When Co2Al5 (P63/mmc) is calculated with r2SCAN, the Fermi-level density of states is 0.12 per eV per atom.

We ran r2SCAN on TiNbZn6 (P4/mmm) and found that its Fermi-level density of states is 0.40 per eV per atom.

We ran r2SCAN on VCrFeGe (F-43m) and found that its Fermi-level density of states is 0.50 per eV per atom.

We ran r²SCAN+rVV10 on PaHBr2 (P63/mmc) and found that its Fermi-level density of states is 0.046 per eV per atom.

We ran r2SCAN on Sc2SnP (R-3m) and found that its Fermi-level density of states is 0.36 per eV per atom.

We ran r2SCAN on YRu4Sb12 (Im-3) and found that its Fermi-level density of states is 0.56 per eV per atom.

We ran r2SCAN on Sc2PtAu (Pmc21) and found that its Fermi-level density of states is 0.64 per eV per atom.

We ran r2SCAN on Ti10FeSb5 (I422) and found that its Fermi-level density of states is 0.74 per eV per atom.

We ran r2SCAN on Y4Al2P (C2/m) and found that its Fermi-level density of states is 0.66 per eV per atom.

We ran r2SCAN on Sc4FePd (C2/c) and found that its Fermi-level density of states is 0.70 per eV per atom.

We ran r2SCAN on W2Ir3Ga (P4/mmm) and found that its Fermi-level density of states is 0.31 per eV per atom.

We ran r²SCAN+rVV10 on Sn3Sb2As (I4/mmm) and found that its Fermi-level density of states is 0.36 per eV per atom.

When BaMg3Zn (P21/m) is calculated with r2SCAN, the Fermi-level density of states is 0.60 per eV per atom.

When W2MoAl8 (C2/m) is calculated with r2SCAN, the Fermi-level density of states is 0.052 per eV per atom.

When YNi2As2 (P4/nmm) is calculated with r2SCAN, the Fermi-level density of states is 0.33 per eV per atom.

We ran r2SCAN on Sc2SiSe (P4/mmm) and found that its Fermi-level density of states is 0.22 per eV per atom.

We ran r2SCAN on YNi4Ge (Cmmm) and found that its Fermi-level density of states is 0.65 per eV per atom.

We ran r2SCAN on Pd5Au5Zn2 (C2/m) and found that its Fermi-level density of states is 0.30 per eV per atom.

We ran r2SCAN on Mg4Ni5Sn6 (R3m) and found that its Fermi-level density of states is 0.46 per eV per atom.

We ran r2SCAN on CaZrAu2Ga2 (P-6m2) and found that its Fermi-level density of states is 0.23 per eV per atom.

We ran r2SCAN on La3NiAg (C2/m) and found that its Fermi-level density of states is 0.99 per eV per atom.

We ran r2SCAN on RhRuO4 (I41md) and found that its Fermi-level density of states is 0.41 per eV per atom.

When Pd2ZrAl (R-3m) is calculated with r2SCAN, the Fermi-level density of states is 0.52 per eV per atom.

We ran r2SCAN on Sr2Au4Zn3In (P-4m2) and found that its Fermi-level density of states is 0.40 per eV per atom.

We ran r2SCAN on La2NiB10 (Pbam) and found that its Fermi-level density of states is 0.17 per eV per atom.

When LaMn6Ge6 (Immm) is calculated with r2SCAN, the Fermi-level density of states is 0.35 per eV per atom.

We ran r2SCAN on CmFeC2 (Amm2) and found that its Fermi-level density of states is 0.10 per eV per atom.

We ran r2SCAN on Ti2VRh (P4/mmm) and found that its Fermi-level density of states is 0.78 per eV per atom.

When ScZrCu (Fmmm) is calculated with r2SCAN, the Fermi-level density of states is 0.47 per eV per atom.

When CoRh6Pt2 (C2/m) is calculated with r2SCAN, the Fermi-level density of states is 1.24 per eV per atom.

We ran r2SCAN on Sr2Pd4P3 (I-4m2) and found that its Fermi-level density of states is 0.35 per eV per atom.

When CaCoGa2 (Cmcm) is calculated with r2SCAN, the Fermi-level density of states is 0.67 per eV per atom.